Mg₄Rh₃Ni in R3̄m was studied in PBEsol+DMFT, where its largest lasting moment of a d shell in the paramagnet equals 0.137 μB, its largest instantaneous moment of a d shell equals 0.972 μB and its mass enhancement of the quasiparticles equals 1.262.
Neutral interstitial O in RbVOBr₄ in C2 (28 atoms per supercell) was studied in PBEsol+DMFT, where its largest lasting moment of a d shell in the paramagnet equals 0.000 μB and its largest instantaneous moment of a d shell equals 1.595 μB.
Within PBEsol+DMFT, Si incorporated on the O sublattice (site 2 of 5) in β-magnesium molybdate in C2/m (1 in every 32 substituted) is found to have a largest lasting moment of a d shell in the paramagnet of 0.910 μB and a largest instantaneous moment of a d shell of 1.726 μB.
TiW₃S₆Se₂ in R3̄m was studied in PBEsol+DMFT, where its largest lasting moment of a d shell in the paramagnet equals 0.111 μB, its largest instantaneous moment of a d shell equals 1.502 μB and its mass enhancement of the quasiparticles equals 1.031.